Calculated properties

* BiTeF in P3m1, #156: rev-vdW-DF2 absorption index k at 193 nm 1.594
* Rb2InBiBr6 in Fm-3m, #225: PBEsol absorption index k at 193 nm 0.521